Bi4As2Se3 in P-3m1, Se 3d5/2 core level
functional: HSE
core-level-to-VBM binding energy difference: 52.48 eV

CeNi4Cd in F-43m, no. 216
functional: r²SCAN
ε′(633 nm): -3.0
Im(ε) at 633 nm: 27

Hg2C2S3I4 in P21/c, no. 14
functional: r2SCAN+rVV10
convex hull distance ΔE_hull: 137 meV atom⁻¹
atomization energy per atom: 2.95 eV atom⁻¹
density ρ: 5.28 g cm⁻³
formation energy per atom including spin-orbit coupling: -0.042 eV atom⁻¹

Ca2Mg15In2 in R-3m, no. 166
functional: r²SCAN
avg. Bader charge (Ca): 1.33 e
avg. Bader charge (Mg): 0.84 e
avg. Bader charge (In): -1.71 e

Ca4Al6O12Te in I-43m, holes
functional: HSE06 + spin-orbit coupling
remark: The holes are so heavy that they may hop rather than move in bands, which the calculation assumes
Seebeck coefficient at 600 K and a carrier concentration of 1e+18 cm⁻³: 788 μV K⁻¹
Seebeck coefficient at 600 K and a carrier concentration of 1e+19 cm⁻³: 590 μV K⁻¹
Seebeck coefficient at 600 K and a carrier concentration of 1e+20 cm⁻³: 391 μV K⁻¹
Seebeck coefficient at 600 K and a carrier concentration of 1e+21 cm⁻³: 185 μV K⁻¹

KPu2S6 in Immm
functional: r²SCAN
formation energy from the elements: -1.6 eV atom⁻¹

Ag3VS4 in C2/c, no. 15
functional: HSE
computed band-gap energy: 1.2 eV

ordered Zn0.5Cd0.5At2 in P2221, no. 17
functional: GGA-PBEsol
lowest optical-branch frequency at the BZ center (negative for an imaginary mode): 17.25 cm⁻¹

T′-La2CuO4 in I4/mmm
functional: HSE
computed smallest direct band-gap energy E_g,dir: 2.63 eV
computed band gap including spin-orbit coupling: 2.23 eV

Ga2Al3P2Sb3 in R3m, at 3 GPa
functional: r²SCAN
computed minimum vertical band gap: 0.871 eV

Ca2Ir2ZnIn3 in Cm, no. 8
functional: r²SCAN
ε′(633 nm): -3.9
Im(ε) at 633 nm: 17

HfIr3B4 in P63/m, no. 176
functional: r²SCAN
remark: metallic, and in good metals electrons carry most of the heat
K/G: 2.50
longitudinal speed of sound: 5.31 km/s
sound velocity v_T (shear mode): 2.71 km/s
mean sound speed: 3.04 km/s
Debye temp.: 408 K
minimum lattice contribution to the thermal conductivity: 1.2 W/mK

MnF2·2H2O in C2/m, no. 12
functional: r2SCAN+U+rVV10
Mn-site V_zz: 3.15 ×10²¹ V/m²
quadrupole asymmetry parameter for manganese: 0.76
magnitude of e²qQ/h at the Mn site: 25.1 MHz
highest pure quadrupole resonance frequency of manganese: 6.92 MHz
O-site V_zz: -14.7 ×10²¹ V/m²
quadrupole asymmetry parameter for oxygen: 0.64

Na2MnCl4 in Pbam, no. 55
functional: r2SCAN+U
largest sphere-integrated spin magnetic moment: 4.49 μB
mean spin-splitting energy over the uppermost 1 eV of the occupied bands: 0.003 eV
average spin splitting in the lowest 1 eV of unoccupied states: 0.002 eV
energy by which the best altermagnetic configuration is favored over the best non-altermagnetic one: 0.0 meV per magnetic atom

Zr2N in I41/amd, no. 141
functional: HSE
average volume per atom: 16 Å³/atom

CsAs2Se3 in Pnma, Br on Se's site, site 4c at 0.09 0.25 0.59
functional: r2SCAN+rVV10 with HSE06 band edges
number of unpaired electrons per defect of charge +1: 0.00
number of unpaired electrons per defect of charge 0: 1
number of unpaired electrons per defect of charge -1: 0.00